{"formula": "chalcopyrite copper gallium selenide", "case": "fluorine substitutional on selenium, in the growth limit that most favours this defect", "xc": "r2SCAN with HSE06 band edges", "formation energy at the VBM for charge state +1 [eV]": 0.95, "formation energy at the VBM for charge state 0 [eV]": 2.18, "formation energy at the VBM for charge state -1 [eV]": 3.07, "formation energy at the VBM for charge state -2 [eV]": 4.97, "formation energy at the VBM for charge state -3 [eV]": 6.71}
{"formula": "BeCN2", "sg": "No. 122", "case": "native nitrogen interstitial, reservoirs: phases into which the host would decompose", "xc": "r2SCAN with HSE06 band edges", "formation energy at the VBM for charge state +1 [eV]": 3.04, "formation energy at the VBM for charge state 0 [eV]": 4.65, "formation energy at the VBM for charge state -1 [eV]": 6.64, "formation energy at the VBM for charge state -2 [eV]": 10.86, "formation energy at the VBM for charge state -3 [eV]": 16.36}
{"formula": "Mg3CdTe4", "sg": "No. 115", "case": "lithium substitutional on cadmium, in the growth limit that most favours this defect", "xc": "r2SCAN+rVV10 with HSE06 band edges", "remark": "further charges may be stable", "formation energy at the VBM for charge state +1 [eV]": 1.06, "formation energy at the VBM for charge state 0 [eV]": 0.92, "formation energy at the VBM for charge state -1 [eV]": 1.54}
{"formula": "Sr2Bi2O2S3", "sg": "C2/m", "case": "S on O's site, in the growth that favours it most", "xc": "r2SCAN with HSE06 band edges", "remark": "further charges may be stable", "formation energy at the VBM for charge state -2 [eV]": 5.11}
{"formula": "Cu2HfTe2S", "sg": "No. 12", "case": "tellurium on the sulfur site, in the growth limit that most favours this defect", "xc": "r2SCAN with HSE06 band edges", "remark": "Its formation energy is below zero at every Fermi level, so either the crystal takes up this defect in bulk, or a competing phase that would limit it isn't listed", "formation energy at the VBM for charge state 0 [eV]": -0.19}
{"formula": "K2HfH6", "sg": "No. 189", "case": "potassium-site vacancy, reservoirs: phases into which the host would decompose", "xc": "r2SCAN with HSE06 band edges", "remark": "further charges may be stable", "formation energy at the VBM for charge state 0 [eV]": 2.99, "formation energy at the VBM for charge state -1 [eV]": 4.41}
{"formula": "La2SiO4Se", "sg": "Pbcm", "case": "O vacancy, site 8e at 0.23 0.58 0.03, in the growth that favours it most", "xc": "r2SCAN with HSE06 band edges", "formation energy at the VBM for charge state +2 [eV]": -0.58, "formation energy at the VBM for charge state +1 [eV]": 0.54, "formation energy at the VBM for charge state 0 [eV]": 1.06, "formation energy at the VBM for charge state -1 [eV]": 4.17, "formation energy at the VBM for charge state -2 [eV]": 7.43}
{"formula": "Ge2TeSe", "sg": "No. 6", "case": "praseodymium substitutional on germanium, Wyck. 1a, frac. coords. 0 0 0, most defect-favoring growth limit", "xc": "r2SCAN+rVV10 with HSE06 band edges", "remark": "further charges may be stable", "formation energy at the VBM for charge state +1 [eV]": 1.33, "formation energy at the VBM for charge state 0 [eV]": 1.53}
{"formula": "Li5La5Si4N12", "sg": "No. 117", "case": "lanthanum on the lithium site, 8i, frac. coords. 0.12 0.29 0.14, growth conditions minimizing the defect's E_form", "xc": "r2SCAN with HSE06 band edges", "remark": "further charges may be stable", "formation energy at the VBM for charge state +2 [eV]": -3.20}
{"formula": "Sr2VN3", "sg": "C2/c", "case": "N vacancy, site 8f at 0.22 0.34 0.37, in the growth that favours it most", "xc": "r2SCAN with HSE06 band edges", "remark": "further charges may be stable", "formation energy at the VBM for charge state +3 [eV]": -3.07, "formation energy at the VBM for charge state +2 [eV]": -2.10, "formation energy at the VBM for charge state +1 [eV]": -1.31}
{"formula": "BaPt2P3", "sg": "No. 14", "case": "silicon substitutional on phosphorus, 4e (0.28, 0.62, 0.58), under optimal growth conditions for forming this defect", "xc": "r2SCAN with HSE06 band edges", "remark": "further charges may be stable", "formation energy at the VBM for charge state +1 [eV]": 0.41, "formation energy at the VBM for charge state -1 [eV]": 0.98}
{"formula": "OsTe2", "sg": "Pnnm", "case": "O on Te's site, in the growth that favours it most", "xc": "r2SCAN with HSE06 band edges", "remark": "further charges may be stable", "formation energy at the VBM for charge state -4 [eV]": 8.14}
{"formula": "β-Ga2O3", "sg": "C2/m", "case": "Cl on O's site, site 4i at 0.16 0 0.61, in the growth that favours it most", "xc": "r2SCAN with HSE06 band edges", "remark": "further charges may be stable", "formation energy at the VBM for charge state +1 [eV]": -1.84, "formation energy at the VBM for charge state 0 [eV]": 2.31}
{"formula": "C20H10BF2N3S4", "sg": "No. 2", "case": "oxygen substitutional on fluorine, Wyckoff 2i, x = 0.4, y = 0.78, z = 0.13, at equilibrium with the decomposition phases", "xc": "r2SCAN+rVV10 with HSE06 band edges", "formation energy at the VBM for charge state 0 [eV]": 2.54, "formation energy at the VBM for charge state -1 [eV]": 3.12}
{"formula": "Cu2AlBS4", "sg": "No. 82", "case": "beryllium substitutional on boron, in the growth limit that most favours this defect", "xc": "r2SCAN with HSE06 band edges", "remark": "further charges may be stable", "formation energy at the VBM for charge state 0 [eV]": 0.33, "formation energy at the VBM for charge state -1 [eV]": 1.21}
{"formula": "KNdS2", "sg": "No. 166", "case": "magnesium substitutional on neodymium, in the growth limit that most favours this defect", "xc": "r2SCAN+rVV10 with HSE06 band edges", "remark": "further charges may be stable", "formation energy at the VBM for charge state +1 [eV]": 0.73, "formation energy at the VBM for charge state 0 [eV]": 1.41, "formation energy at the VBM for charge state -1 [eV]": 2.15}
{"formula": "Sr6Sc2Al4O15", "sg": "C2", "case": "Li on Sr's site, site 4c at 0.17 0.53 0.5, in the growth that favours it most", "xc": "r2SCAN with HSE06 band edges", "formation energy at the VBM for charge state +1 [eV]": 1.76, "formation energy at the VBM for charge state 0 [eV]": 2.10, "formation energy at the VBM for charge state -1 [eV]": 3.42}
{"formula": "BaSb2Se4", "sg": "No. 14", "case": "europium substitutional on antimony, 4e (0.4, 0.03, 0.59), under optimal growth conditions for forming this defect", "xc": "r2SCAN+rVV10 with HSE06 band edges", "formation energy at the VBM for charge state +1 [eV]": 0.16, "formation energy at the VBM for charge state 0 [eV]": 0.04}
{"formula": "Th2O(PO4)2 (dithorium oxide phosphate)", "sg": "No. 64", "case": "zirconium substitutional on thorium, in the growth limit that most favours this defect", "xc": "r2SCAN with HSE06 band edges", "formation energy at the VBM for charge state 0 [eV]": 0.65, "formation energy at the VBM for charge state -1 [eV]": 6.59, "formation energy at the VBM for charge state -2 [eV]": 13.59}
{"formula": "Bi10Mo3O24", "sg": "No. 5", "case": "molybdenum-site vacancy, 4c site (0.13, 0.96, 0.93), most favorable growth conditions for this defect", "xc": "r2SCAN with HSE06 band edges", "remark": "further charges may be stable; From another starting structure this defect rearranged the whole cell, so a lower form exists, its energies are upper limits, and its levels may be wrong", "formation energy at the VBM for charge state +1 [eV]": 3.66, "formation energy at the VBM for charge state 0 [eV]": 5.11, "formation energy at the VBM for charge state -1 [eV]": 6.54, "formation energy at the VBM for charge state -2 [eV]": 8.07, "formation energy at the VBM for charge state -3 [eV]": 9.99, "formation energy at the VBM for charge state -4 [eV]": 12.15}
{"formula": "MgHgSn2As4", "sg": "No. 82", "case": "magnesium on the mercury site, in the growth limit that most favours this defect", "xc": "r2SCAN+rVV10 with HSE06 band edges", "remark": "Its formation energy is below zero at every Fermi level, so either the crystal takes up this defect in bulk, or a competing phase that would limit it isn't listed", "formation energy at the VBM for charge state 0 [eV]": -0.13}
{"formula": "GaAlO3", "sg": "No. 33", "case": "aluminum-site vacancy, Wyck. 4a, frac. coords. 0.19 0.16 0.41, most defect-favoring growth limit", "xc": "r2SCAN with HSE06 band edges", "formation energy at the VBM for charge state +1 [eV]": 3.97, "formation energy at the VBM for charge state -2 [eV]": 9.32, "formation energy at the VBM for charge state -3 [eV]": 12.44}
{"formula": "delta′-SrSiO3", "sg": "P21/c", "case": "Mn on Sr's site, site 4e at 0.26 0.59 0.34, in the growth that favours it most", "xc": "r2SCAN with HSE06 band edges", "remark": "further charges may be stable", "formation energy at the VBM for charge state -1 [eV]": 7.02, "formation energy at the VBM for charge state -2 [eV]": 12.08, "formation energy at the VBM for charge state -3 [eV]": 18.82}
{"formula": "Ba3InSe4Br", "sg": "No. 140", "case": "vanadium substitutional on indium, in the growth limit that most favours this defect", "xc": "r2SCAN+rVV10 with HSE06 band edges", "formation energy at the VBM for charge state +2 [eV]": -1.76, "formation energy at the VBM for charge state +1 [eV]": -0.96, "formation energy at the VBM for charge state 0 [eV]": 0.54, "formation energy at the VBM for charge state -1 [eV]": 2.68, "formation energy at the VBM for charge state -2 [eV]": 6.02, "formation energy at the VBM for charge state -3 [eV]": 9.59}